DFT results

- low clinoenstatite magnesium metasilicate, Mg self-interstitial, in the growth regime where the defect forms most readily: r²SCAN with HSE06 band edges (remark: further charges may be stable) formation energy E_f of the defect with charge +2 for a Fermi level at the top of the valence band -5.36 eV, formation energy E_f of the defect with charge +1 for a Fermi level at the top of the valence band 0.31 eV, formation energy E_f of the defect with charge 0 for a Fermi level at the top of the valence band 5.07 eV
- rocksalt strontium sulfide in Fm-3m, Li in an interstitial position, in the growth regime where the defect forms most readily: r²SCAN+rVV10 with HSE06 band edges formation energy E_f of the defect with charge +1 for a Fermi level at the top of the valence band -2.10 eV, formation energy E_f of the defect with charge 0 for a Fermi level at the top of the valence band 1.29 eV
- zinc beryllium oxide Zn2BeO3 in Imm2, Zn-site Tb, in the growth regime where the defect forms most readily: r²SCAN with HSE06 band edges formation energy E_f of the defect with charge +1 for a Fermi level at the top of the valence band -0.95 eV, formation energy E_f of the defect with charge 0 for a Fermi level at the top of the valence band 2.56 eV
- BaGe4O9 (barium tetragermanate) in P321, Ge self-interstitial, in the growth regime where the defect forms most readily: r²SCAN with HSE06 band edges (remark: further charges may be stable; The perfect crystal gains by a distortion that a defect or a carrier set off in another calculation, so it is probably unstable at 0 K, and these numbers are for the undistorted form) formation energy E_f of the defect with charge +4 for a Fermi level at the top of the valence band -8.53 eV, formation energy E_f of the defect with charge +3 for a Fermi level at the top of the valence band -5.99 eV, formation energy E_f of the defect with charge +2 for a Fermi level at the top of the valence band -4.29 eV, formation energy E_f of the defect with charge +1 for a Fermi level at the top of the valence band 0.17 eV, formation energy E_f of the defect with charge 0 for a Fermi level at the top of the valence band 3.90 eV
- Sr3In2P4 in Pnnm, Sr vacancy, site 4g at 0.29 0.2 0, in the growth that favours it most: r²SCAN+rVV10 with HSE06 band edges (remark: further charges may be stable) formation energy E_f of the defect with charge -1 for a Fermi level at the top of the valence band 3.07 eV, formation energy E_f of the defect with charge -2 for a Fermi level at the top of the valence band 3.28 eV
- copper indium zirconium selenide CuInZrSe3 in Cmcm, Se-site vacancy, Wyckoff site 8f, x = 0, y = 0.37, z = 0.05, optimal growth conditions for forming this defect: r²SCAN with HSE06 band edges (remark: further charges may be stable) formation energy E_f of the defect with charge +2 for a Fermi level at the top of the valence band 0.80 eV, formation energy E_f of the defect with charge +1 for a Fermi level at the top of the valence band 1.35 eV, formation energy E_f of the defect with charge 0 for a Fermi level at the top of the valence band 1.73 eV
- CaAl2Si2-type BaMg2As2 in P-3m1, As self-interstitial, in the growth regime where the defect forms most readily: r²SCAN+rVV10 with HSE06 band edges (remark: further charges may be stable) formation energy E_f of the defect with charge -3 for a Fermi level at the top of the valence band 7.10 eV
- Li4GeO4 (lithium orthogermanate) in Cmcm, Ge self-interstitial, in the growth regime where the defect forms most readily: r²SCAN with HSE06 band edges formation energy E_f of the defect with charge 0 for a Fermi level at the top of the valence band 6.37 eV, formation energy E_f of the defect with charge -1 for a Fermi level at the top of the valence band 11.13 eV
- ordered CuIn0.5Al0.5Te2 in I-4, Te-site N, in the growth regime where the defect forms most readily: r²SCAN+rVV10 with HSE06 band edges formation energy E_f of the defect with charge 0 for a Fermi level at the top of the valence band 3.83 eV, formation energy E_f of the defect with charge -1 for a Fermi level at the top of the valence band 3.88 eV
- Lu3B5O12 in Pmna, O vacancy, site 4h at 0 0.24 0.07, in the growth that favours it most: r²SCAN with HSE06 band edges (remark: further charges may be stable) formation energy E_f of the defect with charge +2 for a Fermi level at the top of the valence band -5.42 eV, formation energy E_f of the defect with charge +1 for a Fermi level at the top of the valence band -1.19 eV, formation energy E_f of the defect with charge 0 for a Fermi level at the top of the valence band 2.99 eV
- K4B10O15(OH)4 in C2/c, interstitial H, in the growth that favours it most: r²SCAN with HSE06 band edges formation energy E_f of the defect with charge +1 for a Fermi level at the top of the valence band -2.27 eV, formation energy E_f of the defect with charge -1 for a Fermi level at the top of the valence band 5.80 eV
- lithium tantalum oxide Li5TaO5 in C2/m, H in an interstitial position, in the growth regime where the defect forms most readily: r²SCAN with HSE06 band edges formation energy E_f of the defect with charge +1 for a Fermi level at the top of the valence band -1.90 eV, formation energy E_f of the defect with charge -1 for a Fermi level at the top of the valence band 4.46 eV
- CuHgSeBr in Pmma, Br-on-Se antisite, chemical potentials set by the host's decomposition products: r²SCAN+rVV10 with HSE06 band edges formation energy E_f of the defect with charge +1 for a Fermi level at the top of the valence band 0.11 eV, formation energy E_f of the defect with charge -1 for a Fermi level at the top of the valence band 1.87 eV
- breyite (CaSiO3) in P-1, P on Si's site, site 2i at 0.27 0.77 0.98, in the growth that favours it most: r²SCAN with HSE06 band edges (remark: further charges may be stable) formation energy E_f of the defect with charge +1 for a Fermi level at the top of the valence band -3.14 eV, formation energy E_f of the defect with charge -1 for a Fermi level at the top of the valence band 6.87 eV
- ScWN3 in R3c, interstitial W, in equilibrium with the phases into which the crystal would decompose: r²SCAN with HSE06 band edges (remark: further charges may be stable) formation energy E_f of the defect with charge +6 for a Fermi level at the top of the valence band -8.60 eV, formation energy E_f of the defect with charge +5 for a Fermi level at the top of the valence band -6.93 eV, formation energy E_f of the defect with charge +4 for a Fermi level at the top of the valence band -5.31 eV, formation energy E_f of the defect with charge +3 for a Fermi level at the top of the valence band -2.91 eV
- stannite copper zinc silicon sulfide, Cu-site vacancy, in the growth regime where the defect forms most readily: r²SCAN with HSE06 band edges formation energy E_f of the defect with charge 0 for a Fermi level at the top of the valence band 0.92 eV, formation energy E_f of the defect with charge -1 for a Fermi level at the top of the valence band 1.07 eV
- GeSi2As3 in C2/m, As-site S, 4i site, fractional coordinates 0.33, 0, 0.33, growth regime where this defect forms most readily: r²SCAN+rVV10 with HSE06 band edges formation energy E_f of the defect with charge +1 for a Fermi level at the top of the valence band 0.51 eV, formation energy E_f of the defect with charge 0 for a Fermi level at the top of the valence band 1.72 eV, formation energy E_f of the defect with charge -1 for a Fermi level at the top of the valence band 2.99 eV
- Cu2CdSiTe2S2 in Fmm2, interstitial H, in the growth that favours it most: r²SCAN with HSE06 band edges formation energy E_f of the defect with charge +1 for a Fermi level at the top of the valence band 1.16 eV, formation energy E_f of the defect with charge -1 for a Fermi level at the top of the valence band 2.29 eV
- BeCdSi2P4 in I-4, Cd-site vacancy, in the growth regime where the defect forms most readily: r²SCAN with HSE06 band edges formation energy E_f of the defect with charge -1 for a Fermi level at the top of the valence band 3.06 eV, formation energy E_f of the defect with charge -2 for a Fermi level at the top of the valence band 3.98 eV
- Al5As3S3 in Pmm2, S on Al's site, site 1a at 0 0 0, in the growth that favours it most: r²SCAN with HSE06 band edges formation energy E_f of the defect with charge +3 for a Fermi level at the top of the valence band 3.70 eV, formation energy E_f of the defect with charge +2 for a Fermi level at the top of the valence band 2.88 eV, formation energy E_f of the defect with charge +1 for a Fermi level at the top of the valence band 2.88 eV, formation energy E_f of the defect with charge 0 for a Fermi level at the top of the valence band 3.63 eV, formation energy E_f of the defect with charge -1 for a Fermi level at the top of the valence band 4.84 eV, formation energy E_f of the defect with charge -2 for a Fermi level at the top of the valence band 7.07 eV
- cubic yttrium oxide in Ia-3, Y-site Be, 8a site at x = 0, y = 0, z = 0, growth conditions giving the lowest defect formation energy: r²SCAN with HSE06 band edges formation energy E_f of the defect with charge +3 for a Fermi level at the top of the valence band 1.16 eV, formation energy E_f of the defect with charge +2 for a Fermi level at the top of the valence band 1.88 eV, formation energy E_f of the defect with charge 0 for a Fermi level at the top of the valence band 3.65 eV, formation energy E_f of the defect with charge -1 for a Fermi level at the top of the valence band 5.18 eV
- BaSr2F6 in I4/mmm, S on F's site, site 4d at 0 0.5 0.25, in the growth that favours it most: r²SCAN with HSE06 band edges (remark: further charges may be stable) formation energy E_f of the defect with charge +3 for a Fermi level at the top of the valence band -4.89 eV, formation energy E_f of the defect with charge +2 for a Fermi level at the top of the valence band -2.81 eV, formation energy E_f of the defect with charge 0 for a Fermi level at the top of the valence band 3.14 eV, formation energy E_f of the defect with charge -1 for a Fermi level at the top of the valence band 7.97 eV
- monoclinic zirconia, Zr-site Cu, in the growth regime where the defect forms most readily: r²SCAN with HSE06 band edges formation energy E_f of the defect with charge -3 for a Fermi level at the top of the valence band 10.48 eV
- Ba6Te3SeS2 in C2/m, F on S's site, in the growth that favours it most: r²SCAN+rVV10 with HSE06 band edges formation energy E_f of the defect with charge +1 for a Fermi level at the top of the valence band -1.38 eV, formation energy E_f of the defect with charge 0 for a Fermi level at the top of the valence band 0.93 eV